Calculated properties

* NiAs-type SnCu (P63/mmc), +3% shear strain between [0001] and [11-20]: optB88-vdW density of states within about 0.2 eV of the Fermi level 0.357 states/eV per atom, mean Fermi velocity 11.32 10⁵ m/s, energy relative to the unstrained cell 1.627 meV/atom, shear stress 0.985 GPa